Calculated properties

Calculations on the (111) surface of Mn3SnB (Pm-3m) with r²SCAN yield a surface energy of 1.51 J/m². Calculations on the (103) surface of NaMg4(AsO4)3 (I-42d) with r2SCAN+rVV10 yield a surface energy of 1.28 J/m². Calculations on a (100)-oriented tetragonal Cu₃InSe₄ surface (No. 121) (thickness t = 14.0 Å) with HISS (remark: doubtful: it includes the strain energy of another functional's geometry) yield a surface energy of 0.69 J/m². Calculations on a (0001)-oriented trigonal C₂Si₂Zr₃ surface (No. 164) with PBEsol yield a surface energy of 1.72 J/m².